DFT results

LaZn$_5$(0001) on top of LuRh$_2$(111) by r2SCAN+rVV10 → work of separation 3.97 J/m², shortest distance across 2.59 Å, contact potential -1.53 eV
Ba$_2$Ag$_3$Zn$_4$In (P$\bar{4}$m2) by r2SCAN → nearest neighbours (Ag–Zn) 2.68 Å, nearest neighbours (Zn–In) 2.75 Å, nearest neighbours (Ba–Zn) 3.55 Å
YPtCu4 (F-43m) by r2SCAN → states at Fermi level with spin-orbit coupling 0.67 per eV per atom, cohesive energy with spin-orbit coupling 4.54 eV/atom
SrMoF$_5$ (C2/c) by r2SCAN+U → mean on site force constant (Sr) 131 N/m, mean on site force constant (Mo) 439 N/m, mean on site force constant (F) 110 N/m